Formula; Symmetry; Functional; 3d orbital population per Cr atom (occupied states); Barycentre of the filled part of the Cr 3d band referenced to the Fermi energy [eV]; 5s orbital population per In atom (occupied states); Barycentre of the filled part of the In 5s band referenced to the Fermi energy [eV]; 5p orbital population per In atom (occupied states); Barycentre of the filled part of the In 5p band referenced to the Fermi energy [eV]
Cr4InGaN2; P-6m2; r2SCAN; 4.8; -2.71; 1.0; -6.75; 2.3; -4.21